Simulation summary

At the HSE06 level, Li3YSc2S3Te3 (space group P31m) (-1.6% biaxial strain in the (10-10) plane) shows a lowest optical phonon at the zone centre (negative if imaginary) of 64.72 cm⁻¹.
At the PBEsol level, Rb2HgF6 (space group No. 225) shows a density of states within about 0.2 eV of the Fermi level of 0.968 states/eV per atom.
At the r2SCAN+rVV10 level, Cs2ZnHfS4 (space group No. 70) shows a calculated least direct gap with spin-orbit coupling of 3.67 eV.
According to r2SCAN with HSE06 band edges, carbon substituting for oxygen in θ-aluminum oxide (4i site at (0.5, 0, 0.76), under the growth conditions most favorable for the defect) (remark: further charges may be stable) has a formation energy with Fermi level at valence band top (charge +4) of -2.51 eV, a formation energy with Fermi level at valence band top (charge +3) of -1.57 eV, a formation energy with Fermi level at valence band top (charge +1) of 1.70 eV, a formation energy with Fermi level at valence band top (charge 0) of 3.96 eV and a formation energy with Fermi level at valence band top (charge -1) of 7.81 eV.
At the r2SCAN level, Ag2OF (space group No. 55) shows a net magnetic moment of 0.00 μB per atom.
At the r2SCAN level, LiPd2Au5 (space group No. 139) shows a field gradient Vzz (Li) of 0.01 ×10²¹ V/m², a field gradient Vzz (Pd) of 2.60 ×10²¹ V/m², a field gradient's asymmetry (Pd) of 0.80, a quadrupole coupling size (Pd) of 41.6 MHz and a highest NQR line (Pd) of 11.4 MHz.
According to TASK, chalcopyrite CuBSe2 (-3% isotropic strain within the (100) plane) has a calculated band gap of 1.90 eV.
According to r2SCAN, the (001) BaSc2Si3O10 surface (space group No. 11) (terminated by 2 O (out of BaO2), with Ba (out of BaO2) and Si2O2 beneath, from the bulk band edges) has a surface ionization energy of 6.85 eV.
At the r2SCAN+U+rVV10 level, CaMnIn2Cl6 (space group R-3) shows a calculated least direct gap of 3.82 eV.
According to r2SCAN+rVV10, CsAgScCl6 (space group No. 5) has an electrons per atom (filled shells, Cs 5p) of 6.0, a band centre from the valence band top (filled shells, Cs 5p) of -6.64 eV, an electrons per atom (filled shells, Ag 4d) of 9.5, a band centre from the valence band top (filled shells, Ag 4d) of -3.12 eV, an electrons per atom (filled shells, Sc 3d) of 1.5 and an electrons per atom (filled shells, Cl 3p) of 5.5.
According to r2SCAN+U, RbAgPuBr6 (space group No. 163) has a site moments (Pu) of 4.06 μB and a site moments (Br) of -0.04 μB.
According to PET-OMat-S (machine-learned potential), Cd3SSe2 (space group I-4m2) (remark: without LO-TO splitting) has a highest zone-center phonon frequency of 242 cm⁻¹.